Calculated properties

Ti$_{2}$PTe (R3m, #160)
functional: r²SCAN
electric field gradient (EFG) V$_{zz}$ at phosphorus nuclei: 0.75 ×10²¹ V/m²
η$_{Q}$(P): 0.00
electric field gradient (EFG) V$_{zz}$ at tellurium nuclei: 5.79 ×10²¹ V/m²
η$_{Q}$(Te): 0.00

FrCuPuS$_{3}$ (Cmcm, #63)
functional: r2SCAN+rVV10
electric field gradient (EFG) V$_{zz}$ at francium nuclei: 18.1 ×10²¹ V/m²
η$_{Q}$(Fr): 0.80
electric field gradient (EFG) V$_{zz}$ at copper nuclei: -0.48 ×10²¹ V/m²
η$_{Q}$(Cu): 0.58
Cu quadrupolar coupling constant C$_{Q}$ (absolute value): 2.58 MHz
highest Cu NQR frequency: 1.36 MHz

V$_{4}$MoFe (P4/mmm, #123)
functional: r²SCAN
electric field gradient (EFG) V$_{zz}$ at molybdenum nuclei: -1.10 ×10²¹ V/m²
η$_{Q}$(Mo): 0.00
Mo quadrupolar coupling constant C$_{Q}$ (absolute value): 0.587 MHz
highest Mo NQR frequency: 0.176 MHz
electric field gradient (EFG) V$_{zz}$ at iron nuclei: -2.98 ×10²¹ V/m²
η$_{Q}$(Fe): 0.00

LaAuSi (Immm, #71)
functional: r²SCAN
electric field gradient (EFG) V$_{zz}$ at lanthanum nuclei: 4.28 ×10²¹ V/m²
η$_{Q}$(La): 0.43
La quadrupolar coupling constant C$_{Q}$ (absolute value): 21.3 MHz
highest La NQR frequency: 4.48 MHz
electric field gradient (EFG) V$_{zz}$ at silicon nuclei: 1.19 ×10²¹ V/m²
η$_{Q}$(Si): 0.65